DFT results

cation-ordered orthorhombic ZnTiN₂
functional: DD-r²SCANH with spin-orbit coupling
calculated band gap: 3.7 eV